## Ba₂Ag₃ZnSn₄ in P4̄m2
r2SCAN results
nearest neighbours (Ag–Sn): 2.78 Å
nearest neighbours (Zn–Sn): 2.80 Å
nearest neighbours (Ba–Sn): 3.63 Å

## BaNiO₂ in Cmcm
r2SCAN+U and r2SCAN results
strongest Raman line: 343 cm-1
strongest Raman line percent of area: 60
strongest Raman line efficiency: 950 ×10⁻⁹ per cm per sr
total Raman efficiency: 1600 ×10⁻⁹ per cm per sr
mean electronic permittivity: 4.58